DFT results

| formula | symmetry | system | method | remark | result | lab value |
|---|---|---|---|---|---|---|
| CaCl2·6H2O | P321 | - | DFT-r2SCAN | - | ordinary index of refraction n$_{o}$ (E ⊥ c) 1.577; n$_{c}$ 1.526 | refractive index = 1.5504 (single crystal, at 589 nm, in the basal plane), refractive index = 1.4949 (at 589 nm, along c) |
| HfSc$_{5}$C$_{4}$ | C2/m, #12 | - | DFT-r2SCAN | - | 3d orbital population per Sc atom (occupied states) 1.7; 5d orbital population per Hf atom (occupied states) 2.7; 2p orbital population per C atom (occupied states) 3.5; centroid of the occupied C 2p PDOS (E$_{F}$ = 0) -2.16 eV | - |
| CdLiNaBr$_{4}$ | Imma, #74 | Li$_{i}$ diffusion, ion charge: 1, path: the easiest | r2SCAN+rVV10 on a learned potential's paths | - | E$_{mig}$ 0.17 eV | - |
| ReNiSr$_{2}$O$_{6}$ | I4/m, #87 | - | DFT-r2SCAN | - | DOS(E$_{F}$) (with SOC) 0.25 per eV per atom | - |
| CdGd$_{2}$S$_{4}$ | Fd$\bar{3}$m, #227 | - | r2SCAN+rVV10 | - | Néel temperature T$_{N}$ 0.52 K; magnetic ordering temperature in the mean-field approximation 4.2 K; asymptotic Curie temperature -13 K; total magnon bandwidth W$_{mag}$ 0.59 meV | - |
| CuBiP$_{2}$Se$_{6}$ | R$\bar{3}$, #148 | - | r2SCAN + SOC | - | magnitude of the valence-band spin splitting 0.00 meV; valence-band spin-splitting coefficient α 0.00 eV Å; spin-splitting energy ΔE (CB) 0.00 meV; spin-splitting coefficient α$_{CB}$ 0.00 eV Å | - |
| AuTbSrTe$_{3}$ | Cmcm, #63 | - | r2SCAN+rVV10 | - | conduction-band effective mass 0.71 m_e | - |
| eta-Sn$_{4}$Au | Ccce, #68 | +1.5% [100] uniaxial strain | DFT (LDA) | - | DOS near E$_{F}$ (about ±0.2 eV) 0.468 states/eV per atom | - |
| AgInW2O8 | P2/c | - | DFT-r2SCAN | - | 5d orbital population per W atom (occupied states) 3.1; centre of gravity of the occupied W 5d states with respect to the top of the valence band -5.11 eV; 2p orbital population per O atom (occupied states) 4.8; centre of gravity of the occupied O 2p states with respect to the top of the valence band -3.58 eV | - |
| SrZnO2 | Pnma | O vacancy, site 4c at 0.05 0.25 0.74, in the growth that favours it most | r2SCAN with HSE06 band edges | further charges may be stable | formation energy for E$_{F}$ in the middle of the band gap 0.95 eV | - |
| TaO$_{5}$As | Cc, #9 | - | TASK | - | theoretical smallest vertical gap minus fundamental gap at the TASK level 0.05 eV | - |
| Pd6InAl | P4/mmm | - | DFT-r2SCAN | - | G 42.8 GPa; E 118 GPa; Poisson coefficient 0.38; density 10.6 g/cm³; bulk modulus 170 GPa; universal elastic anisotropy index 3.1 | - |
| RbNCl | P21/c | - | r2SCAN+rVV10 | - | n-type DOS effective mass 10 m_e; effective density of states at the conduction band edge at 300 K 8.5e+20 cm^-3; energy separation between the two lowest conduction bands 0.00 eV; effective mass of holes 3.4 m_e; m$_{h}$* (DOS) 7.9 m_e; VB effective density of states at 300 K 5.5e+20 cm^-3 | - |
| ZrHfCN | P3m1, #156 | - | r2SCAN+SOC | doubtful: it includes the strain energy of another functional's geometry | formation energy -1.5 eV atom⁻¹ | - |
| magnesium manganese(III) oxide (MgMn$_{2}$O$_{4}$) | I4$_{1}$/a, #88 | evaluated at temperature T = 300 K | r2SCAN+U | - | κ$_{L}$ along a in a single 100 nm grain 8.4 W/m-K; b-axis lattice thermal conductivity of a single 100 nm grain 8.4 W/m-K; lattice thermal conductivity κ$_{L}$ of an individual 100 nm crystallite along the c axis 9.6 W/m-K | - |
| PuYS$_{3}$ | Pnma, #62 | - | DFT-r2SCAN | - | Pu spin moment magnitude (with SOC) 4.53 Bohr magnetons; net spin moment μ$_{S}$ from a spin-orbit calculation 4.85 μB per formula unit | - |